First-principles data

orthorhombic Sr₂GeSe₄(010)/orthorhombic tantalum(V) nitride (001) heterointerface
functional: r²SCAN+rVV10 with HSE06 band edges
valence offset (film less substrate): -0.297 eV
conduction offset (film less substrate): 0.100 eV

tetragonal barium calcium tungstate (001)/cubic lithium orthoniobate (100) heterointerface
functional: r²SCAN+rVV10 with HSE06 band edges
valence offset (film less substrate): 0.404 eV
conduction offset (film less substrate): -0.835 eV

cubic indium arsenide (110)/rhombohedral strontium cyanamide (11-20) heterointerface
functional: r²SCAN+rVV10 with HSE06 band edges
valence offset (film less substrate): 1.48 eV
conduction offset (film less substrate): -2.63 eV

rhombohedral potassium bismuth sulfide (10-14)/rhombohedral thallium bismuth sulfide (10-14) heterointerface
functional: r²SCAN+rVV10 with HSE06 band edges
valence offset (film less substrate): -1.08 eV
conduction offset (film less substrate): 0.217 eV

tetragonal magnesium bismuthate (101)/monoclinic tantalum oxynitride (100) heterointerface
functional: r²SCAN+rVV10 with HSE06 band edges
valence offset (film less substrate): -0.903 eV
conduction offset (film less substrate): -2.91 eV

P42/mnm TiO2(100) on Pbcn AlTaO4(010), fit 4
functional: r²SCAN+rVV10 with HSE06 band edges
valence offset (film less substrate): 0.136 eV
conduction offset (film less substrate): -1.47 eV

C2/c CaGa4O7(20-1) on R-3c MgCO3(10-14)
functional: r²SCAN+rVV10 with HSE06 band edges
valence offset (film less substrate): 0.96 eV
conduction offset (film less substrate): -1.71 eV

P-31m CdAs2O6(10-12) on P4/nmm ThOTe(001)
functional: r²SCAN+rVV10 with HSE06 band edges
valence offset (film less substrate): -3.57 eV
conduction offset (film less substrate): 0.11 eV

monoclinic indium tantalate (110)/cubic LuNiSb(110) heterointerface
functional: r²SCAN+rVV10 with HSE06 band edges
valence offset (film less substrate): -4.34 eV
conduction offset (film less substrate): 0.67 eV

indium monoselenide (0001) (P6₃/mmc)/rhombohedral Sr₃P₂O₈(0001) heterointerface
functional: r²SCAN+rVV10 with HSE06 band edges
valence offset (film less substrate): 0.0629 eV
conduction offset (film less substrate): -6.35 eV

Fm-3m SnF3(110) on Ia-3 Lu2O3(110)
functional: r²SCAN+rVV10 with HSE06 band edges
valence offset (film less substrate): 0.63 eV
conduction offset (film less substrate): -1.11 eV

I-42d AgInS2(110) on P-4m2 AlGaAs2(100) [zincblende (110)]
functional: r²SCAN+rVV10 with dielectric-dependent hybrid r²SCAN band edges
remark: not checked against measurements
valence offset (film less substrate): -0.89 eV
conduction offset (film less substrate): -0.99 eV

P63/mmc GaS(0001) on I41/amd TaBO4(100)
functional: r²SCAN+rVV10 with HSE06 band edges
valence offset (film less substrate): 2.94 eV
conduction offset (film less substrate): -0.08 eV

trigonal barium magnesium niobate (0001)/orthorhombic tantalum(V) nitride (110) heterointerface
functional: r²SCAN+rVV10 with HSE06 band edges
valence offset (film less substrate): -1.71 eV
conduction offset (film less substrate): 0.314 eV

orthorhombic Sr₂PdO₃(001)/hexagonal molybdenum disulfide (0001) heterointerface
functional: r²SCAN+rVV10 with HSE06 band edges
valence offset (film less substrate): 0.17 eV
conduction offset (film less substrate): 0.75 eV

orthorhombic silicon diselenide (110)/cubic copper tantalum selenide (100) heterointerface
functional: r²SCAN+rVV10 with HSE06 band edges
valence offset (film less substrate): -1.33 eV
conduction offset (film less substrate): -1.07 eV

tetragonal InGaAs₂(001) [zincblende (100)]/tetragonal cadmium germanium arsenide (100) heterointerface, lattice match 4
functional: r²SCAN+rVV10 with dielectric-dependent hybrid r²SCAN band edges
remark: not checked against measurements
valence offset (film less substrate): -0.01 eV
conduction offset (film less substrate): 0.12 eV

tetragonal barium trisulfide (101)/tetragonal copper indium diselenide (101) heterointerface
functional: r²SCAN+rVV10 with HSE06 band edges
valence offset (film less substrate): -0.446 eV
conduction offset (film less substrate): 1.26 eV

hexagonal aluminum nitride (10-10)/monoclinic Lu₂WO₆(101) heterointerface, lattice match 3
functional: r²SCAN+rVV10 with HSE06 band edges
valence offset (film less substrate): 2.10 eV
conduction offset (film less substrate): 3.00 eV

Pna21 ZnSiN2(010) on R-3c Cr2O3(01-12)
functional: r²SCAN+rVV10 with HSE06 band edges
valence offset (film less substrate): 0.203 eV
conduction offset (film less substrate): 0.537 eV

cubic calcium fluoride (110)/silicon carbide (110) (F-43m) heterointerface
functional: r²SCAN+rVV10 with HSE06 band edges
valence offset (film less substrate): -5.23 eV
conduction offset (film less substrate): 2.04 eV

tetragonal magnesium germanium arsenide (110)/orthorhombic Bi₂Al₄O₉(100) heterointerface
functional: r²SCAN+rVV10 with HSE06 band edges
valence offset (film less substrate): 1.75 eV
conduction offset (film less substrate): -0.596 eV

cubic ruthenium monosilicide (100)/tetragonal CdZnTe₂(100) [zincblende (110)] heterointerface
functional: r²SCAN+rVV10 with HSE06 band edges
valence offset (film less substrate): 0.58 eV
conduction offset (film less substrate): -0.25 eV

P21/m HfSe3(001) on Cmcm Ta3N5(001)
functional: r²SCAN+rVV10 with HSE06 band edges
valence offset (film less substrate): -0.85 eV
conduction offset (film less substrate): -2.25 eV